Simulation summary

Task: estimate the r2SCAN result for monoclinic Ga₃Mg₃Sc₂ (Pm, No. 6).
Answer: L* value 80, CIELAB a* 0.00, yellowness (b*) 0.00 and chroma C* 0.00

Task: estimate the r2SCAN result for orthorhombic AuNi₂Ba₂ (Immm, No. 71).
Answer: L* value 76, CIELAB a* -1, yellowness (b*) 0.00 and chroma C* 1

Q: What does r2SCAN give for orthorhombic Ag₄LaCa (Imm2, No. 44)?
A: The L* value is 82, the CIELAB a* is -1, the yellowness (b*) is 10 and the chroma C* is 10.

Task: estimate the r2SCAN result for Cu3Au5 (Cmmm).
Answer: L* value 82, CIELAB a* 2, yellowness (b*) 12 and chroma C* 12

Task: estimate the r2SCAN result for hexagonal GaMg₁₅ (P-6m2, No. 187).
Answer: L* value 96, CIELAB a* 0.00, yellowness (b*) 0.00 and chroma C* 0.00

Q: What does r2SCAN give for Ba2Pd3Au (R-3m)?
A: The L* value is 75, the CIELAB a* is -1, the yellowness (b*) is -1 and the chroma C* is 1.

Q: What does r2SCAN give for tetragonal BiNi₂Ho₅ (I4/mcm, No. 140)?
A: The L* value is 76, the CIELAB a* is 1, the yellowness (b*) is 8 and the chroma C* is 8.

Task: estimate the r2SCAN result for orthorhombic Zn₂NiSr (Cmcm, No. 63).
Answer: L* value 81, CIELAB a* -1, yellowness (b*) 6 and chroma C* 6